DFT results

[r²SCAN+rVV10] YbCaPBr in R3m, no. 160: band center ε_4p − EF of occupied Br states = -6.34 eV
[r²SCAN] Y4CAsS2 in I4/mmm, no. 139: band center ε_4p − EF of occupied As states = -2.85 eV, 3p-projected electron count per S site in the occupied bands = 4.7, band center ε_3p − EF of occupied S states = -5.24 eV
[r²SCAN] GaAlBi in P-1: band center ε_6s − EF of occupied Bi states = -10.76 eV, 6p-projected electron count per Bi site in the occupied bands = 3.0, band center ε_6p − EF of occupied Bi states = -2.80 eV
[r²SCAN] La4CS3 in P2/c, no. 13: band center ε_3p − EF of occupied S states = -4.34 eV
[r²SCAN] Cr4InCoSe8 in F-43m, no. 216: band center ε_3d − EF of occupied Cr states = -2.93 eV, 4p-projected electron count per Se site in the occupied bands = 4.7, band center ε_4p − EF of occupied Se states = -3.85 eV